Simulation summary

[DFT-r2SCAN] Co1 Fe3 (space group #123): real part of the dielectric constant at a wavelength of 633 nm = -0.72, ε2 at 633 nm = 19
[DFT-r2SCAN] Al1 N8 Sc7 (space group #65): atomic volume = 11 Å³/atom
[AM05] Ag1 Cu1 Li1 (space group #156): average DOS within approximately ±0.2 eV of the Fermi level = 0.293 states/eV per atom, average vF = 10.19 10⁵ m/s
[DFT-r2SCAN] Al3 W1 (space group #12): elastic stiffness C46 = -14.7 GPa
[DFT-r2SCAN] Hf1 O6 Rb2 Te1 (space group #225): CBM effective mass = 0.44 m_0
[DFT-r2SCAN] Mo6 S8 Sc1 (space group #148): absolute value of eQV_zz/h at the molybdenum nucleus = 2.15 MHz, highest Mo NQR frequency = 0.627 MHz
[r2SCAN+rVV10] amorphous Hf65Ba35 oxide (remark: a learned potential made the glass): harmonic cV at 500 K = 0.317 J/g·K, harmonic cV at 600 K = 0.325 J/g·K
[DFT-r2SCAN] Al2 Ge1 La6 S14 (space group #143), at T = 600 K: 50% thermal conductivity accumulation frequency = 36 cm-1, 90% thermal conductivity accumulation frequency = 66 cm-1
[r2SCAN+rVV10] clinopyroxene zinc metasilicate (space group #15), (0 1 0)-oriented surface: γ_surf = 1.0 J m-2
[r2SCAN+rVV10] SnAs3Te6 (space group P21/m): elastic stiffness C44 = 15.2 GPa, elastic stiffness C55 = 10.5 GPa, elastic stiffness C66 = 18.1 GPa, elastic stiffness C35 = 3.7 GPa
[DFT-r2SCAN] Ru4 Sc3 V1 (space group #123): elastic stiffness C11 = 334 GPa, elastic stiffness C12 = 103 GPa, elastic stiffness C13 = 103 GPa, elastic stiffness C33 = 301 GPa, elastic stiffness C44 = 62.7 GPa, elastic stiffness C66 = 60.3 GPa
[DFT-r2SCAN] Ge1 Pt2 Si1 Zr2 (space group #160): low-frequency dielectric constant = 19
[r2SCAN+rVV10] C16H19OP (space group #4): atomic volume = 9 Å³/atom
[DFT-PBEsol] Ca1 O2 Zn1 (space group #59): atomic volume = 12 Å³/atom
[MACE-MPA-0 (machine-learned potential)] Al2 As3 In2 N1 (space group #25): atomic volume = 22 Å³/atom
[r2SCAN+rVV10] CrN(100) [Fm-3m]/SrHCl(001) [P4/nmm] interface: W_sep = 0.52 J m-2, minimum atom–atom distance between film and substrate = 2.60 Å, interface dipole Δ = 0.51 eV